Within r2SCAN+U, Mg2NiF6 (P42/mnm) (at 300 K) is found to have an a-axis lattice thermal conductivity of a single 100 nm grain of 9.5 W/(m·K), a lattice thermal conductivity along the b axis within a single 100 nm grain of 9.5 W/(m·K) and a single-grain lattice thermal conductivity κl (c axis, 100 nm grain) of 12 W/(m·K).